Pb5S2Se2Te [R3m] by DFT-r2SCAN -> unit cell volume (hexagonal axes, 30 atoms) 878.8 Å³